| Formula | Symmetry | Method | Result |
|---|---|---|---|
| BiO₂ | C2/c | r²SCAN | volume of the unit cell 343.0 Å³; number of atoms in the cell 24 |
| ordered BiSbSe₀.₅Te₂.₅ | Cm | SevenNet-l3i5+D3(BJ) (machine-learned potential) | volume of the conventional unit cell 635.6 Å³; number of atoms in the cell 20 |
| Al₆N₅As | Cm | r²SCAN | unit-cell volume (Z = 2) 286.7 Å³ |
| MgNi3 | Pm-3m | r²SCAN | cell volume (4 atoms) 46.96 Å³ |
| Mg₂Sc₇InTiTe₁₄Se₂ | R3m | r²SCAN+rVV10 | unit cell volume (hexagonal axes, Z = 3) 2454 Å³ |
| Nb2TiRe | P2/m | MACE-MPA-0 (machine-learned potential) | conventional cell volume (Z = 1) 67.17 Å³; volume per atom 16.79 Å³ |
| Zn₂GeSiN₄ | Pc | GGA-PBE | cell volume V 178.2 Å³; number of formula units Z 2 |
| Bi₄Se₃ | R-3m | vdW-DF3-opt2 | unit cell volume (hexagonal axes) 639.8 Å³; number of formula units Z 3 |
| EuPd₂Ge₂ | P4/nmm | GGA-PBE | volume of the conventional unit cell (Z = 2) 195.8 Å³; volume per atom 19.58 Å³ |
| BeAg2SnSe4 | I-42m | r²SCAN | volume of the unit cell (16 atoms) 391.5 Å³; volume per atom 24.47 Å³ |
| OsPt₄InSi | P4/mmm | r²SCAN | unit cell volume (Z = 1) 110.2 Å³ |
| Au₅NiSb | P4/mmm | DFT-LDA | unit cell volume 124.8 Å³; number of formula units Z 1 |
| Ba₂YGaTe₅ | Cmc2₁ | r²SCAN0 | unit-cell volume 1300 Å³; number of atoms in the cell 36; volume per atom 36.10 Å³ |
| HfCo₃ | R-3m | r²SCAN+rVV10 | unit-cell volume (hexagonal axes, 36 atoms) 456.4 Å³; volume per atom 12.68 Å³ |
| Pd₆CuAg₂Zn₃ | P-1 | r²SCAN | unit cell volume 176.4 Å³; number of atoms in the cell 12 |
| Na2LiVH6 | Fm-3m | r²SCAN | unit cell volume 411.3 Å³; number of atoms in the cell 40 |